rock-salt PbS was studied in DFT (LDA), where its unit cell volume equals 198.8 Å³ and its number of atoms in the cell equals 8.